Calculated properties

r2SCAN+U run on Ba₂CrSbO₆ (No. 225) finished: E_form = -2.57 eV atom⁻¹
r2SCAN+rVV10 run on C₁₁H₁₈Cl₃N₃O₃ (No. 7) finished: number of electrons in occupied 2p states per N atom = 3.7, occupied N 2p band centre relative to the VBM = -5.05 eV, number of electrons in occupied 3p states per Cl atom = 5.1, occupied Cl 3p band centre relative to the VBM = -2.43 eV